DFT results

PaCsN2 (R-3m) | r²SCAN+rVV10 | magnetic moment per formula unit: 0.00 μB